At the r2SCAN + spin-orbit coupling level, Ba2Zn2Bi2O (P63/mmc) (remark: The undoped crystal's own electrons and holes change the coefficient by 10 μV/K or more up to 10¹⁸ per cm³ at 300 K, up to 10¹⁹ at 600 K and up to 10²⁰ at 900 K, and the second set's often at heavier doping and lower temperature too. Those values, of which some even have their sign reversed, hang on the gap, and on giving electrons and holes the same relaxation time. r2SCAN can close a real gap) shows an intrinsic Seebeck coefficient at 600 K of -45 μV K⁻¹ and an intrinsic Seebeck coefficient at 900 K of -75 μV K⁻¹. At the r2SCAN level, CoNi₂ (C2/m) shows an electronic DOS at the Fermi energy of 0.82 per eV per atom.